Calculated properties

We ran r2SCAN+rVV10 on K3AtBr2 (space group P-3m1) and found that its distance to the next valence band is 0.00 eV. When RaIn2F8 (space group C2/m) is calculated with r²SCAN, the distance to the next valence band is 0.34 eV.